Computed values

With r2SCAN meta-GGA, we obtain for 121Sb Mössbauer spectroscopy of Li<sub>3</sub>Pd<sub>4</sub>Sb (space group No. 139) a Sb IS vs. InSb of 2.37 mm/s, a Sb quadrupole interaction eQV_zz of -2.35 mm/s, an electric field gradient (EFG) V<sub>zz</sub> at antimony nuclei of 5.37 ×10²¹ V/m² and an asymmetry parameter η of the Sb EFG tensor of 0.00.
With r2SCAN+rVV10, we obtain for 121Sb Mössbauer spectroscopy of Ba<sub>7</sub>Bi<sub>2</sub>O<sub>2</sub>Sb (space group No. 139) a Sb IS vs. InSb of 1.27 mm/s and a Sb quadrupole interaction eQV_zz of 0.61 mm/s.
With r2SCAN meta-GGA, we obtain for 121Sb Mössbauer spectroscopy of InSbSc<sub>2</sub> (space group No. 119) a Sb IS vs. InSb of 0.73 mm/s, a Sb quadrupole interaction eQV_zz of -9.77 mm/s, an electric field gradient (EFG) V<sub>zz</sub> at antimony nuclei of 22.3 ×10²¹ V/m² and an asymmetry parameter η of the Sb EFG tensor of 0.00.
With r2SCAN meta-GGA, we obtain for 121Sb Mössbauer spectroscopy of Au<sub>4</sub>BiSb (space group No. 216) a Sb IS vs. InSb of -5.68 mm/s and a Sb quadrupole interaction eQV_zz of 0.00 mm/s.
Calculations on 121Sb Mössbauer spectroscopy of NiSb<sub>4</sub>SnZr<sub>10</sub> (space group No. 97) with r2SCAN meta-GGA yield a Sb IS vs. InSb of 2.23 mm/s, a Sb quadrupole interaction eQV_zz of -5.17 mm/s, an electric field gradient (EFG) V<sub>zz</sub> at antimony nuclei of 11.8 ×10²¹ V/m² and an asymmetry parameter η of the Sb EFG tensor of 0.91.
With r2SCAN meta-GGA, we obtain for 121Sb Mössbauer spectroscopy of CuPd<sub>2</sub>Pt<sub>7</sub>Sb<sub>2</sub> (space group No. 65) a Sb IS vs. InSb of 0.37 mm/s, a Sb quadrupole interaction eQV_zz of 0.77 mm/s, an electric field gradient (EFG) V<sub>zz</sub> at antimony nuclei of -1.75 ×10²¹ V/m² and an asymmetry parameter η of the Sb EFG tensor of 0.58.
Calculations on 121Sb Mössbauer spectroscopy of Cl<sub>6</sub>CsNa<sub>2</sub>Sb (space group No. 146) with r2SCAN+rVV10 yield a Sb IS vs. InSb of -10.12 mm/s, a Sb quadrupole interaction eQV_zz of 1.99 mm/s, an electric field gradient (EFG) V<sub>zz</sub> at antimony nuclei of -4.53 ×10²¹ V/m² and an asymmetry parameter η of the Sb EFG tensor of 0.00.
With r2SCAN+rVV10, we obtain for 121Sb Mössbauer spectroscopy of AgBr<sub>6</sub>NaSb (space group No. 149) a Sb IS vs. InSb of -4.83 mm/s, a Sb quadrupole interaction eQV_zz of -0.17 mm/s, an electric field gradient (EFG) V<sub>zz</sub> at antimony nuclei of 0.38 ×10²¹ V/m² and an asymmetry parameter η of the Sb EFG tensor of 0.00.
Calculations on 121Sb Mössbauer spectroscopy of CSb<sub>6</sub>Ti<sub>10</sub> (space group No. 162) with r2SCAN meta-GGA yield a Sb IS vs. InSb of 1.91 mm/s, a Sb quadrupole interaction eQV_zz of 6.94 mm/s, an electric field gradient (EFG) V<sub>zz</sub> at antimony nuclei of -15.8 ×10²¹ V/m² and an asymmetry parameter η of the Sb EFG tensor of 0.81.
Calculations on 121Sb Mössbauer spectroscopy of Ba<sub>2</sub>InPd<sub>6</sub>Sb (space group No. 166) with r2SCAN meta-GGA yield a Sb IS vs. InSb of 2.61 mm/s, a Sb quadrupole interaction eQV_zz of -3.96 mm/s, an electric field gradient (EFG) V<sub>zz</sub> at antimony nuclei of 9.02 ×10²¹ V/m² and an asymmetry parameter η of the Sb EFG tensor of 0.00.